Calculated properties

[HSE06] monoclinic Ir2AuZn3 [P2/m]: unit cell volume = 85.01 Å³, number of formula units Z = 1
[PBEsol] hexagonal YSi2 [P6/mmm]: unit cell volume (3 atoms) = 55.77 Å³
[PET-MAD-S 1.6 (machine-learned potential)] trigonal PbSiC2 [P3m1]: unit cell volume (8 atoms) = 113.5 Å³, volume per atom = 14.19 Å³
[PET-OMat-S (machine-learned potential)] orthorhombic Cr6FeNi5 [Immm]: unit cell volume (Z = 2) = 285.3 Å³, volume per atom = 11.89 Å³
[r²SCAN] hexagonal Ba5In5Pb [P-6m2]: unit cell volume (11 atoms) = 403.6 Å³, volume per atom = 36.69 Å³
[r²SCAN] Hf3In5 [Cmmm]: unit cell volume = 347.0 Å³, number of atoms in the cell = 16
[PBEsol] triclinic La4LuSc3O12 [P-1]: unit cell volume (20 atoms) = 268.8 Å³
[r2SCAN+rVV10] monoclinic NaTl5I6 [C2/m]: unit cell volume = 970.3 Å³, number of atoms in the cell = 24, volume per atom = 40.43 Å³